First-principles data

Task: estimate the r2SCAN with the coupling to phonons result for TaGeSi (space group P3$_{2}$12).
Answer: electronic heat capacity coefficient γ$_{el}$ (r2SCAN functional) 5.39 mJ/(mol K²)

Q: What does r2SCAN with the coupling to phonons give for TaTi$_{2}$Hf$_{3}$N$_{6}$ (space group P$\bar{6}$m2)?
A: The electronic heat capacity coefficient γ$_{el}$ (r2SCAN functional) is 23.45 mJ/(mol K²).

Q: What does r2SCAN with the coupling to phonons give for TaZrSi (space group Pnma)?
A: The electronic heat capacity coefficient γ$_{el}$ (r2SCAN functional) is 5.09 mJ/(mol K²).

Q: What does r2SCAN with the coupling to phonons give for Bi$_{2}$Sc$_{3}$Se (space group Fddd)?
A: The electronic heat capacity coefficient γ$_{el}$ (r2SCAN functional) is 7.54 mJ/(mol K²).

Q: What does r2SCAN with the coupling to phonons give for Au$_{6}$YSi$_{2}$ (space group P4/mmm)?
A: The electronic heat capacity coefficient γ$_{el}$ (r2SCAN functional) is 10.09 mJ/(mol K²).

Q: What does r2SCAN with the coupling to phonons give for SmAuGa (space group Pnma)?
A: The electronic heat capacity coefficient γ$_{el}$ (r2SCAN functional) is 5.24 mJ/(mol K²).

Task: estimate the r2SCAN with the coupling to phonons result for ZrHf$_{3}$N$_{4}$ (space group R$\bar{3}$m).
Answer: electronic heat capacity coefficient γ$_{el}$ (r2SCAN functional) 10.51 mJ/(mol K²)

Q: What does r2SCAN with the coupling to phonons give for IrCuAl2 (space group Cmme)?
A: The electronic heat capacity coefficient γ$_{el}$ (r2SCAN functional) is 1.01 mJ/(mol K²).

Q: What does r2SCAN with the coupling to phonons give for Nd2Zn5Ge3 (space group P4mm)?
A: The electronic heat capacity coefficient γ$_{el}$ (r2SCAN functional) is 15.47 mJ/(mol K²).

Task: estimate the r2SCAN with the coupling to phonons result for GaZnNi (space group P6$_{3}$/mmc).
Answer: electronic heat capacity coefficient γ$_{el}$ (r2SCAN functional) 1.98 mJ/(mol K²)

Task: estimate the r2SCAN with the coupling to phonons result for Sn$_{5}$Pt$_{3}$Nd$_{2}$ (space group Cmc2$_{1}$).
Answer: electronic heat capacity coefficient γ$_{el}$ (r2SCAN functional) 9.43 mJ/(mol K²)

Task: estimate the r2SCAN with the coupling to phonons result for PdIrLaGe$_{2}$ (space group P4/nmm).
Answer: electronic heat capacity coefficient γ$_{el}$ (r2SCAN functional) 10.49 mJ/(mol K²)